orthorhombic Hf5SnSe12 (No. 22) / LDA (remark: doubtful: it includes the strain energy of another functional's geometry) / energy of mixing from SnSe2 and HfSe2 in the Fdd2 structure: 25.41 meV/atom